crystal	symmetry	system	method	mean lattice thermal conductivity at 300 K by the Boltzmann equation in r2SCAN, with one element's mass changed [W/(m K)]	lattice thermal conductivity in its best direction at 300 K by the Boltzmann equation in r2SCAN, with one element's mass changed [W/(m K)]	lattice thermal conductivity in its worst direction at 300 K by the Boltzmann equation in r2SCAN, with one element's mass changed [W/(m K)]	ratio of the best direction's lattice thermal conductivity to the worst's at 300 K by the Boltzmann equation in r2SCAN, with one element's mass changed	mean lattice thermal conductivity with one isotope of each element at 300 K by the Boltzmann equation in r2SCAN, with one element's mass changed [W/(m K)]	mean width of the phonons, as a share of their frequency, at 300 K by the Boltzmann equation in r2SCAN, with one element's mass changed [%]
AgAlTe2	I-42d	temperature: 300, mass of: Ag, mass: 197.0	Boltzmann equation in r2SCAN+rVV10, with Ag's mass set to 197	1.03	1.06	0.96	1.11	1.03	3.07
MgGeAs2	I-42d, No. 122	temperature: 300, mass of: Mg, mass: 112.4	Boltzmann equation in r2SCAN, with Mg's mass set to 112.4	10.30	10.44	10.23	1.02	10.67	0.81
Ba6CeO8	Fm-3m, No. 225	temperature: 300, mass of: Ba, mass: 226.0	Boltzmann equation in r2SCAN, with Ba's mass set to 226	1.56	1.56	1.56	1.00	1.56	6.87